Computed values

r2SCAN+rVV10 predicts that rhombohedral ScIn3Te6 (R3, No. 146) has a unit cell volume (hexagonal axes) of 953.1 Å³ and a number of formula units Z of 3.